First-principles data

## intermetallic Hf₆NiGa₂ [P-62m, #189]
PBEsol + spin-orbit coupling results
superconducting gap: 0.53 meV
gap spread: 77 %
London penetration depth: 69 nm
coherence length: 76 nm
Sommerfeld coefficient with phonon enhancement: 34 mJ/(K² mol of formula units)
states of both spins at Fermi level: 0.90 per eV per atom